LaBiSnO6 (lanthanum bismuth tin oxide) [P-31c, #163], calculated at 300 K | r2SCAN | cubic forces at classical thermal displacements percent of harmonic: 15 | four phonon percent of heat carrying phonons scattering: 4 | tunnelling percent of conductivity: 5
KBPO4F [Cc], at 600 K | r2SCAN | cubic forces at classical thermal displacements percent of harmonic: 19 | four phonon percent of heat carrying phonons scattering: 26 | tunnelling percent of conductivity: 27
zinc-blende BeSe [F-43m], at 600 K | r2SCAN | cubic forces at classical thermal displacements percent of harmonic: 22 | four phonon percent of heat carrying phonons scattering: 23 | tunnelling percent of conductivity: 0.00
Sr3AcMn2O8 (strontium actinium manganese oxide) [Amm2, #38], calculated at 300 K | r2SCAN+U | cubic forces at classical thermal displacements percent of harmonic: 14 | four phonon percent of heat carrying phonons scattering: 6 | tunnelling percent of conductivity: 10
B11 TiAg [P4/nmm, #129], calculated at 600 K | r2SCAN | cubic forces at classical thermal displacements percent of harmonic: 22 | four phonon percent of heat carrying phonons scattering: 18 | tunnelling percent of conductivity: 3
Sr2Hf7O16 (strontium hafnium oxide) [R-3, #148], calculated at 300 K | r2SCAN | cubic forces at classical thermal displacements percent of harmonic: 13 | four phonon percent of heat carrying phonons scattering: 4 | tunnelling percent of conductivity: 11
Ga2Te3 (gallium(III) telluride) [I41md, #109], calculated at 300 K | r2SCAN+rVV10 | cubic forces at classical thermal displacements percent of harmonic: 20 | four phonon percent of heat carrying phonons scattering: 21 | tunnelling percent of conductivity: 6
CaAl2O4 (monocalcium aluminate) [P21/m, #11], calculated at 300 K | r2SCAN | cubic forces at classical thermal displacements percent of harmonic: 11 | four phonon percent of heat carrying phonons scattering: 4 | tunnelling percent of conductivity: 3